DFT results

With r²SCAN, we obtain for Ca2Zr3Ge4 (Pnma) a unit cell volume of 776.9 Å³ and a number of atoms in the cell of 36.
With HSE06, we obtain for orthorhombic WMoRuPt (Ama2, no. 40) a unit cell volume of 239.2 Å³, a number of atoms in the cell of 16 and a volume per atom of 14.95 Å³.
With LDA, we obtain for CsPbBr3 (Pnma) a unit cell volume (Z = 4) of 685.9 Å³.
Calculations on monoclinic RbV4O8 (Cm, no. 8) with PBE+U yield a unit cell volume of 312.3 Å³ and a number of formula units Z of 2.